At the PET-OMat-S (machine-learned potential) level, tetragonal Cu2Mn2PAs (P4mm, tetragonal) shows a cell volume of 78.40 Å³ and a number of formula units Z of 1.
According to DFT (r2SCAN), CeRh3 (Pm-3m) has a cell volume (4 atoms) of 65.52 Å³ and a volume per atom of 16.38 Å³.
According to DFT (r2SCAN), trigonal HfMoN2 (P-3m1, trigonal) has a cell volume (4 atoms) of 43.60 Å³ and a volume per atom of 10.90 Å³.
According to r2SCAN+D3(BJ), Hf2ZrNbS8 (P3m1) has a cell volume (Z = 1) of 258.7 Å³ and a volume per atom of 21.56 Å³.
According to DFT (r2SCAN), hexagonal TiCr2AlC2 (P6_3/mmc, hexagonal) (remark: doubtful) has a cell volume (Z = 2) of 136.0 Å³.
At the r2SCAN+U+rVV10 level, monoclinic BaCuB2O5 (C2, monoclinic) shows a cell volume (Z = 2) of 231.7 Å³ and a volume per atom of 12.87 Å³.
According to PBE+D3(BJ), hexagonal HgMgSe2 (P6_3mc, hexagonal) has a cell volume of 221.2 Å³, a number of atoms in the cell of 8 and a volume per atom of 27.65 Å³.
According to hybrid DFT (HSE06), orthorhombic Zr4ZnAg3In4 (Imm2, orthorhombic) has a cell volume (24 atoms) of 488.7 Å³ and a volume per atom of 20.36 Å³.
According to hybrid DFT (HSE06), Rb5LiSbAs (R3m) has a cell volume (hexagonal axes, 24 atoms) of 953.0 Å³.
According to RPBE, tetragonal CuAs2O4 (P4_2/mbc, tetragonal) (remark: it relaxed far from the starting structure) has a cell volume (28 atoms) of 641.5 Å³.
According to WC, trigonal Tl2SnF6 (P-3m1, trigonal) has a cell volume (9 atoms) of 149.8 Å³ and a volume per atom of 16.65 Å³.
According to GFN1-xTB (tight binding), monoclinic In5AlN6 (Cm, monoclinic) has a cell volume of 395.4 Å³ and a number of atoms in the cell of 24.